crystal & space group & system & theory & electronic heat capacity coefficient γ [mJ/(mol K²)] \\
\hline
SnMoS4 & Cm & +1.5% biaxial strain in the (100) plane & PBEsol+DMFT & 4.632 \\
Ca3CrN3 & Cmcm, no. 63 & - & PBEsol+DMFT & 29.743 \\
MoWCoNi & P4/nmm, no. 129 & 1 + 1 superlattice & PBEsol+DMFT & 10.836 \\
Ti4Ni2P3 & Amm2 & - & PBEsol+DMFT & 15.327 \\
VCr2Co4Rh & I4/mmm & - & PBEsol+DMFT & 35.240 \\
Cr3Mn4 & I4/mmm, no. 139 & (001) facet, 9.7 Å film & PBEsol+DMFT & 34.503 \\
ZrNbSe2Te2 & P-3m1, no. 164 & - & PBEsol+DMFT & 14.094 \\
Co2Au2InSb & P-6m2, no. 187 & - & PBEsol+DMFT & 24.276 \\